Calculated properties

When Hf2W3Fe [P63/mmc, no. 194] is calculated with r2SCAN meta-GGA, the cell volume V (Z = 2) is 207.2 Å³. When ZrTi2Pb2Sn2 [Fmmm, no. 69] is calculated with GGA-PBE, the unit cell volume is 652.7 Å³ and the number of atoms in the cell is 28. When PdAl [Pnma] is calculated with MACE-MPA-0 (machine-learned potential), the conventional cell volume (8 atoms) is 117.1 Å³ and the volume per atom is 14.64 Å³. When MoCr4Ga [F-43m] is calculated with GGA-PBEsol, the volume of the unit cell (Z = 4) is 298.4 Å³ and the volume per atom is 12.43 Å³. We ran PBEsol+U on BaSrTi2O6 [I4mm, no. 107] (remark: doubtful) and found that its cell volume V is 247.2 Å³ and its number of atoms in the cell is 20. We ran PET-OMat-S (machine-learned potential) on BaCu2S3 [Cmcm] and found that its cell volume is 503.1 Å³ and its number of atoms in the cell is 24. We ran r2SCAN meta-GGA on NbV3Mo [C2/m] and found that its cell volume V (Z = 4) is 295.0 Å³. We ran DFT-LDA on Ag2Al2SSe3 [C2, no. 5] and found that its unit cell volume (16 atoms) is 357.9 Å³. When LiBeP [P63/mmc] is calculated with r2SCAN meta-GGA, the cell volume V (Z = 2) is 84.23 Å³. We ran PBEsol+D3(BJ) on Al2C [P63/mmc, no. 194] and found that its cell volume V is 76.91 Å³, its number of atoms in the cell is 6 and its volume per atom is 12.82 Å³. When Cu8GeS6 [Pmn21] is calculated with HSE06 hybrid DFT, the cell volume V is 486.6 Å³ and the number of formula units Z is 2. We ran SevenNet-0 (machine-learned potential) on Re2FeAl [Pmmm, no. 47] and found that its volume of the conventional unit cell (Z = 1) is 54.50 Å³.